1. YPd₄Si (Cmmm): r²SCAN absorption of a small sphere in water (400 to 700 nm) 22 μm²/μm³, absorption of a small sphere in water (700 to 1350 nm) 4.4 μm²/μm³
2. Mg₂PtIn (P4/mmm): r²SCAN absorption of a small sphere in water (400 to 700 nm) 14 μm²/μm³, absorption of a small sphere in water (700 to 1350 nm) 2.2 μm²/μm³
3. TiNb₂B₂ (P4/mbm): r²SCAN absorption of a small sphere in water (400 to 700 nm) 13 μm²/μm³, absorption of a small sphere in water (700 to 1350 nm) 5.6 μm²/μm³
4. LaMn₂C₂ (I4/mmm): r²SCAN absorption of a small sphere in water (400 to 700 nm) 19 μm²/μm³, absorption of a small sphere in water (700 to 1350 nm) 6.2 μm²/μm³
5. ScHfSb (I4/mmm): r²SCAN absorption of a small sphere in water (400 to 700 nm) 16 μm²/μm³, absorption of a small sphere in water (700 to 1350 nm) 7.4 μm²/μm³
6. YbNi₂ (Fd3̄m): r²SCAN absorption of a small sphere in water (400 to 700 nm) 17 μm²/μm³, absorption of a small sphere in water (700 to 1350 nm) 4.7 μm²/μm³
7. Ni3Bi2Se2 (R-3m): r²SCAN absorption of a small sphere in water (400 to 700 nm) 14 μm²/μm³, absorption of a small sphere in water (700 to 1350 nm) 5.2 μm²/μm³
8. WNiIr (Imm2): r²SCAN absorption of a small sphere in water (400 to 700 nm) 8.7 μm²/μm³, absorption of a small sphere in water (700 to 1350 nm) 3.3 μm²/μm³
9. YCu₄P₃ (P4/mmm): r²SCAN absorption of a small sphere in water (400 to 700 nm) 12 μm²/μm³, absorption of a small sphere in water (700 to 1350 nm) 5.2 μm²/μm³
10. MgZn₃ (P6₃/mmc): r²SCAN absorption of a small sphere in water (400 to 700 nm) 7.2 μm²/μm³, absorption of a small sphere in water (700 to 1350 nm) 3.6 μm²/μm³
11. Cu₃Ag (R3̄m): r²SCAN absorption of a small sphere in water (400 to 700 nm) 31 μm²/μm³, absorption of a small sphere in water (700 to 1350 nm) 1.0 μm²/μm³
12. La₃Cu₇Si₄ (C2/m): r²SCAN absorption of a small sphere in water (400 to 700 nm) 15 μm²/μm³, absorption of a small sphere in water (700 to 1350 nm) 5.2 μm²/μm³